Cu3SnO4 [Cm]
functional: r²SCAN
net magnetic moment: 0.1 μB/atom

B11 TiCu, -1.2% equibiaxial strain in (100)
functional: PET-OMAD-S (machine-learned potential)
lowest optical phonon at the zone centre (negative if imaginary): 175.2 cm⁻¹

SrMg₂As₂O₈ [R3̄, No. 148]
functional: GGA-PBEsol
lowest optical phonon at the zone centre (negative if imaginary): 45.38 cm⁻¹
mean electronic relative permittivity: 3.279
long-wavelength refractive index (mean over directions): 1.811
birefringence (extraordinary less ordinary index): -0.021

Ta₃B₂S [P6₃/mmc, No. 194]
functional: MACE-MPA-0 (machine-learned potential)
elastic constant C44: 165.4 GPa
Poisson's ratio (Hill average): 0.264
longitudinal speed of sound in a polycrystal: 5.780 km/s
transverse speed of sound in a polycrystal: 3.271 km/s
elastic Debye temperature: 458.5 K

Cs(NH₃)NH₂ [Pnma, No. 62], free holes
functional: HSE06 + spin-orbit coupling
remark: The holes are so heavy that they may hop rather than move in bands, which the calculation assumes
highest power factor over relaxation time (300 K): 12 ×10¹⁰ W/(m K² s)
highest power factor over relaxation time (600 K): 13 ×10¹⁰ W/(m K² s)
highest power factor over relaxation time (900 K): 12 ×10¹⁰ W/(m K² s)

Zn₅Se₄S [P3m1, No. 156]
functional: r²SCAN
mean Bader basin volume (Zn): 14.3 Å³
mean Bader basin volume (Se): 30.4 Å³
mean Bader basin volume (S): 27.8 Å³

SrAl₂Sb₂ [R3̄m, No. 166], free holes
functional: r2SCAN + spin-orbit coupling
remark: The undoped crystal's own electrons and holes change the coefficient by 10 μV/K or more up to 10¹⁸ per cm³ at 300 K, up to 10¹⁹ at 600 K and up to 10¹⁹ at 900 K, and the second set's often at heavier doping and lower temperature too. Those values, of which some even have their sign reversed, hang on the gap, and on giving electrons and holes the same relaxation time. r2SCAN usually makes a gap too narrow. HSE06 gives these bands a gap of 0.29 eV
Seebeck coefficient at 600 K (doping 1e+19 per cm³): 75 μV/K
Seebeck coefficient at 600 K (doping 1e+20 per cm³): 72 μV/K

BaSb₂Se₄ [P2₁/c, No. 14], selenium on the antimony site, Wyckoff site 4e at 0.01, 0.51, 0.36, growth conditions giving the lowest defect formation energy
functional: r2SCAN+rVV10 with HSE06 band edges
remark: further charges may be stable
formation energy with Fermi level in mid gap: 0.55 eV

Ag₃SiI₂F₆ [C2/m, No. 12]
functional: r²SCAN
states at Fermi level with spin-orbit coupling: 0.39 per eV per atom

Zr₄PdZn₃ [P4/mmm, No. 123]
functional: r²SCAN
states at the Fermi level per eV per atom of its element (Zr 4d): 0.71
states at the Fermi level per eV per atom of its element (Pd 4d): 0.34
states at the Fermi level per eV per atom of its element (Zn 3d): 0.007

Fm-3m LaP(100) on Fm-3m MgO(100)
functional: r2SCAN+rVV10
work of separation: 0.59 J/m²
shortest distance across: 2.85 Å
interface dipole: 0.69 eV

RuAsSe [P2₁, No. 4], arsenic vacancy, Wyckoff 2a (0.35, 0.63, 0.38), at the chemical potential limit that most favors the defect
functional: r2SCAN with HSE06 band edges
formation energy with Fermi level at valence band top (charge 0): 2.56 eV
formation energy with Fermi level at valence band top (charge -1): 3.47 eV

La₂Pt₁₅Ag₂ [R3̄m, No. 166]
functional: r²SCAN
colour CIELAB (L*): 81
colour CIELAB (a*): 1
colour CIELAB (b*): 1
colour CIELAB (C*): 2

Hf₃TiO₈ [P1̄, No. 2], at 600 kelvin
functional: r²SCAN
median free path (heat carriers): 8.4 nm
median speed (heat carriers): 2.9 km/s
median lifetime (heat carriers): 2.7 ps

Y₆PdCu₅ [Cmmm, No. 65], (010) face, 7.3 Å thick film
functional: GGA-PBEsol
density of states within about 0.2 eV of the Fermi level: 0.891 states/eV per atom

Sr2Au3In [Fmmm]
functional: r²SCAN
volume: 27 Å³/atom

GeS2 [P42/nmc]
functional: r2SCAN+rVV10
mean electron effective mass: 0.26 m_e

SrIn₂P₂ [P6₃/mmc, No. 194], carbon substitutional on phosphorus, at the defect's most favorable μ limit
functional: r2SCAN+rVV10 with HSE06 band edges
formation energy with Fermi level at valence band top (charge 0): 2.31 eV
formation energy with Fermi level at valence band top (charge -1): 2.33 eV

Lu₃SnC [Pm3̄m, No. 221]
functional: PET-OMat-S (machine-learned potential)
formation energy: -0.7 eV/atom

MgGa₂S₄ (magnesium thiogallate) [P4̄2m, No. 111]
functional: r²SCAN
quadrupole coupling size (Ga): 1.88 MHz
highest NQR line (Ga): 1.08 MHz
field gradient Vzz (S): -11.6 ×10²¹ V/m²
field gradient's asymmetry (S): 0.66
quadrupole coupling size (S): 19.4 MHz
highest NQR line (S): 10.4 MHz

Na₂TcF₆ [P3̄m1, No. 164]
functional: r²SCAN
mean Bader charge (Na): 0.93 e
mean Bader charge (Tc): 2.40 e
mean Bader charge (F): -0.71 e

ScTa3Ru4 [Pmmm]
functional: r²SCAN
electrons per atom (filled shells, Sc 3d): 1.8
band centre from the Fermi level (filled shells, Sc 3d): -3.07 eV
electrons per atom (filled shells, Ta 5d): 3.7
band centre from the Fermi level (filled shells, Ta 5d): -3.77 eV
electrons per atom (filled shells, Ru 4d): 7.3
band centre from the Fermi level (filled shells, Ru 4d): -3.56 eV

GeSb₂Te₄ (GST124) [R3m, No. 160], antimony on the germanium site, at the defect's most favorable μ limit
functional: r2SCAN+rVV10 with HSE06 band edges
remark: further charges may be stable
formation energy with Fermi level in mid gap: 0.24 eV

Nb₆CrGa₂ [P31m, No. 157]
functional: HISS
density of states within about 0.4 eV of the Fermi level: 0.656 states/eV per atom